First-principles data

| Crystal | Symmetry | Functional | Phonon mean free path at which the normalized cumulative κL reaches 0.5 (BTE with r2SCAN, T = 600 K) [nm] | Γ_4ph/Γ_total of heat-carrying phonons at 600 K (r2SCAN, BTE) [%] |
|---|---|---|---|---|
| HfMoO4 | No. 65 | DFT (r2SCAN) | 11.0 | 9.0 |